Computed values

1. CaAgO2 in C2/m: r2SCAN meta-GGA single-crystal elastic constant C11 164 GPa, single-crystal elastic constant C12 79.9 GPa, single-crystal elastic constant C13 73.2 GPa, single-crystal elastic constant C22 206 GPa, single-crystal elastic constant C23 64.1 GPa, single-crystal elastic constant C33 159 GPa
2. FePS3 (iron thiophosphate) in C2/m: r2SCAN+rVV10 single-crystal elastic constant C11 131 GPa, single-crystal elastic constant C12 33.3 GPa, single-crystal elastic constant C13 6.9 GPa, single-crystal elastic constant C22 136 GPa, single-crystal elastic constant C23 8.2 GPa, single-crystal elastic constant C33 37.4 GPa
3. ordered YGe0.75Si0.25 in Pmm2: r2SCAN meta-GGA single-crystal elastic constant C44 57.4 GPa, single-crystal elastic constant C55 42.9 GPa, single-crystal elastic constant C66 99.2 GPa
4. NaPrP2S6 in P21/c: r2SCAN meta-GGA single-crystal elastic constant C46 -5.3 GPa
5. β-NaFeO2-type cadmium germanium nitride: r2SCAN meta-GGA single-crystal elastic constant C44 76.7 GPa, single-crystal elastic constant C55 57.8 GPa, single-crystal elastic constant C66 83.8 GPa
6. K2NdP5O15 in Cc: r2SCAN meta-GGA single-crystal elastic constant C11 84.4 GPa, single-crystal elastic constant C12 39.7 GPa, single-crystal elastic constant C13 37.0 GPa, single-crystal elastic constant C22 74.9 GPa, single-crystal elastic constant C23 28.7 GPa, single-crystal elastic constant C33 102 GPa
7. C16H11Cl4CsO6 in P-1: r2SCAN+rVV10 single-crystal elastic constant C24 -2.6 GPa, single-crystal elastic constant C25 3.4 GPa, single-crystal elastic constant C26 0.9 GPa, single-crystal elastic constant C34 -3.6 GPa, single-crystal elastic constant C35 1.1 GPa, single-crystal elastic constant C36 -2.3 GPa
8. CsSb2F7 in C2/c: r2SCAN meta-GGA single-crystal elastic constant C46 3.1 GPa
9. Ca4PtZn in C2/c: r2SCAN meta-GGA (remark: elastically unstable) single-crystal elastic constant C11 63.5 GPa, single-crystal elastic constant C12 11.9 GPa, single-crystal elastic constant C13 14.6 GPa, single-crystal elastic constant C22 53.8 GPa, single-crystal elastic constant C23 19.6 GPa, single-crystal elastic constant C33 56.5 GPa
10. Cu3Fe4V6O24 in P1: r2SCAN+U single-crystal elastic constant C11 234 GPa, single-crystal elastic constant C12 75.1 GPa, single-crystal elastic constant C13 73.3 GPa, single-crystal elastic constant C22 160 GPa, single-crystal elastic constant C23 59.5 GPa, single-crystal elastic constant C33 136 GPa
11. La6SiAs2Se3 in C2/m: r2SCAN+rVV10 single-crystal elastic constant C44 71.1 GPa, single-crystal elastic constant C55 33.9 GPa, single-crystal elastic constant C66 29.7 GPa, single-crystal elastic constant C15 20.0 GPa, single-crystal elastic constant C25 -9.9 GPa, single-crystal elastic constant C35 -7.3 GPa
12. Ag2Zn7Ga2 in C2/m: r2SCAN meta-GGA single-crystal elastic constant C11 86.9 GPa, single-crystal elastic constant C12 69.8 GPa, single-crystal elastic constant C13 78.5 GPa, single-crystal elastic constant C22 146 GPa, single-crystal elastic constant C23 47.7 GPa, single-crystal elastic constant C33 109 GPa
13. Ga2Se5 in I4/m: r2SCAN+rVV10 single-crystal elastic constant C11 64.4 GPa, single-crystal elastic constant C12 -3.0 GPa, single-crystal elastic constant C13 15.4 GPa, single-crystal elastic constant C33 103 GPa, single-crystal elastic constant C44 23.2 GPa, single-crystal elastic constant C66 24.3 GPa
14. Ag2Hf3OF12 in R-3m: r2SCAN meta-GGA single-crystal elastic constant C11 200 GPa, single-crystal elastic constant C12 88.7 GPa, single-crystal elastic constant C13 45.1 GPa, single-crystal elastic constant C33 88.6 GPa, single-crystal elastic constant C44 26.5 GPa, single-crystal elastic constant C14 -2.9 GPa
15. SrAu2Ga2Sn in P-3m1: r2SCAN meta-GGA single-crystal elastic constant C11 105 GPa, single-crystal elastic constant C12 67.2 GPa, single-crystal elastic constant C13 43.8 GPa, single-crystal elastic constant C33 60.3 GPa, single-crystal elastic constant C44 14.5 GPa, single-crystal elastic constant C14 3.6 GPa
16. CdSn2As2 in R-3m: r2SCAN+rVV10 single-crystal elastic constant C11 108 GPa, single-crystal elastic constant C12 42.4 GPa, single-crystal elastic constant C13 37.0 GPa, single-crystal elastic constant C33 84.4 GPa, single-crystal elastic constant C44 21.1 GPa, single-crystal elastic constant C14 -3.6 GPa
17. Sr2Pd3Si5 in Ibam: r2SCAN meta-GGA single-crystal elastic constant C11 168 GPa, single-crystal elastic constant C12 76.8 GPa, single-crystal elastic constant C13 68.5 GPa, single-crystal elastic constant C22 150 GPa, single-crystal elastic constant C23 82.4 GPa, single-crystal elastic constant C33 150 GPa
18. La8SnBi3Te4 in R-3m: r2SCAN+rVV10 single-crystal elastic constant C11 95.4 GPa, single-crystal elastic constant C12 29.2 GPa, single-crystal elastic constant C13 43.4 GPa, single-crystal elastic constant C33 76.9 GPa, single-crystal elastic constant C44 47.7 GPa, single-crystal elastic constant C14 -21.1 GPa
19. SrGe3Se4 in Pm: r2SCAN+rVV10 single-crystal elastic constant C11 54.9 GPa, single-crystal elastic constant C12 36.2 GPa, single-crystal elastic constant C13 20.0 GPa, single-crystal elastic constant C22 81.6 GPa, single-crystal elastic constant C23 16.6 GPa, single-crystal elastic constant C33 66.5 GPa
20. ZnNbF6 in P-1: r2SCAN meta-GGA single-crystal elastic constant C11 32.3 GPa, single-crystal elastic constant C12 -4.9 GPa, single-crystal elastic constant C13 17.8 GPa, single-crystal elastic constant C22 41.2 GPa, single-crystal elastic constant C23 24.5 GPa, single-crystal elastic constant C33 78.0 GPa
21. Pb3Cu3(PO4)4 in C2/c: r2SCAN meta-GGA single-crystal elastic constant C44 30.9 GPa, single-crystal elastic constant C55 29.3 GPa, single-crystal elastic constant C66 31.9 GPa, single-crystal elastic constant C15 -9.5 GPa, single-crystal elastic constant C25 -6.4 GPa, single-crystal elastic constant C35 -9.9 GPa
22. half-Heusler ZrRuTe: r2SCAN meta-GGA single-crystal elastic constant C11 247 GPa, single-crystal elastic constant C12 103 GPa, single-crystal elastic constant C44 63.5 GPa
23. Y2ScSb3 in C2/m: r2SCAN+rVV10 single-crystal elastic constant C44 55.7 GPa, single-crystal elastic constant C55 55.5 GPa, single-crystal elastic constant C66 41.5 GPa, single-crystal elastic constant C15 -19.9 GPa, single-crystal elastic constant C25 19.8 GPa, single-crystal elastic constant C35 -0.1 GPa
24. YbNiC2 in Amm2: r2SCAN meta-GGA single-crystal elastic constant C11 181 GPa, single-crystal elastic constant C12 55.0 GPa, single-crystal elastic constant C13 59.9 GPa, single-crystal elastic constant C22 374 GPa, single-crystal elastic constant C23 131 GPa, single-crystal elastic constant C33 317 GPa